Calculated properties

crystal	space group	system	functional	κ_L along a [W/(m·K)]	lattice thermal conductivity along the b axis [W/(m·K)]	κ_L,c [W/(m·K)]
YAM (Y4Al2O9)	-	absolute temperature 600 K	r²SCAN	1.7	1.7	1.4
monoclinic ordered Sc0.25Ga0.75N	Cm	absolute temperature 300 K	r²SCAN	61	82	58